Bi₃SbSeS₂Te₃ (Cm) by DFT (LDA) (remark: doubtful: it includes the strain energy of another functional's geometry) => enthalpy of formation -0.24 eV atom⁻¹
fcc lanthanum metal by DFT-r2SCAN => enthalpy of formation 0.01 eV atom⁻¹
Na2HfSe3 (Fddd) by r2SCAN+rVV10 => enthalpy of formation -1.52 eV atom⁻¹
Be₂CuSc (R-3m) by DFT-r2SCAN => enthalpy of formation -0.18 eV atom⁻¹
MoTa₂H₂ (C2) by DFT-PBEsol => enthalpy of formation -0.15 eV atom⁻¹
Ir₃La₂Si₂ (Amm2) by DFT-PBE => enthalpy of formation -0.94 eV atom⁻¹
Tl₄OF₂ (C2/m) by r2SCAN+rVV10 => enthalpy of formation -1.32 eV atom⁻¹
Ga₈RhTi₂ (P4/mmm) by DFT-r2SCAN => enthalpy of formation -0.40 eV atom⁻¹
Mg2FeH6 (Fm-3m) by DFT-r2SCAN => enthalpy of formation -0.32 eV atom⁻¹ [experimental value: formation enthalpy -232.2 kJ/mol]
CsCuMgTe2 (I-4m2) by r2SCAN+rVV10 => enthalpy of formation -0.90 eV atom⁻¹
AlRu₂Ce₂ (Cmce) by DFT-r2SCAN => enthalpy of formation -0.52 eV atom⁻¹
Gd₂NBr₂ (R-3m) by r2SCAN+rVV10 => enthalpy of formation -1.94 eV atom⁻¹